Calculated properties

Pb$_2$HfTiO$_6$ (space group P4/mmm, no. 123) was studied in DFT (PBEsol), where its volume of the conventional unit cell equals 129.5 Å³ and its number of atoms in the cell equals 10. Within r2SCAN meta-GGA, ZnGa$_{26}$N$_{27}$ (space group F$\bar{4}$3m, no. 216) is found to have a cell volume of 2460 Å³, a number of atoms in the cell of 216 and a volume per atom of 11.39 Å³. HfAl3Si (space group Cmcm) was studied in r2SCAN meta-GGA, where its cell volume V (20 atoms) equals 332.4 Å³ and its volume per atom equals 16.62 Å³. Within PET-OMAD-S+D3(BJ) (machine-learned potential), ordered Cd$_{0.75}$Hg$_{0.25}$Te (space group Pm, no. 6) is found to have a cell volume (8 atoms) of 264.4 Å³.